When rocksalt titanium(IV) carbide is calculated with r2SCAN, the formation enthalpy is -0.98 eV/atom. As measured, it has a formation enthalpy of -185 kJ/mol (NaCl type, 298 K).
When As1 In1 Pd5 (P4/mmm, tetragonal) is calculated with r2SCAN, the formation enthalpy is -0.53 eV/atom.
We ran SCAN on Ir1 S2 Tl1 (P63/mmc, hexagonal) and found that its formation enthalpy is -0.42 eV/atom.
We ran r²SCAN+rVV10 on Br5 F1 Tl2 Zr1 (I4mm, tetragonal) and found that its formation enthalpy is -1.63 eV/atom.
When Au1 Bi1 S2 (P1, triclinic) is calculated with r²SCAN+rVV10, the formation enthalpy is -0.22 eV/atom.
We ran r2SCAN on Ba2Ga3Sn (Pmm2) and found that its formation enthalpy is -0.64 eV/atom.
When Ag1 V3 (Pm-3m, cubic) is calculated with r2SCAN, the formation enthalpy is 0.38 eV/atom.
We ran r2SCAN on Bi1 Cs2 F6 Li1 (Fm-3m, cubic) and found that its formation enthalpy is -2.86 eV/atom.
When La2 O7 Pu2 (Fd-3m, cubic) is calculated with r2SCAN, the formation enthalpy is -3.61 eV/atom.
When Cu2 O4 Zn1 (I41/a, tetragonal) is calculated with r2SCAN, the formation enthalpy is -0.87 eV/atom.
When Fe3 Ni2 (Immm, orthorhombic) is calculated with r2SCAN, the formation enthalpy is -0.05 eV/atom.
When Ca2 Ge5 Rh3 (Ibam, orthorhombic) is calculated with r2SCAN, the formation enthalpy is -0.71 eV/atom.
When Lu1 O2 (C2/m, monoclinic) is calculated with MS0 (remark: doubtful: it includes the strain energy of another functional's geometry), the formation enthalpy is -3.15 eV/atom.
When Ca1 S2 Se3 Sr4 (Cm, monoclinic) is calculated with PBEsol, the formation enthalpy is -2.11 eV/atom.
When Ca1 Li4 N2 (I41/amd, tetragonal) is calculated with PET-OMAD-S (machine-learned potential), the formation enthalpy is -0.56 eV/atom.
When B4 Rh1 Zr1 (Pbam, orthorhombic) is calculated with r2SCAN, the formation enthalpy is -0.62 eV/atom.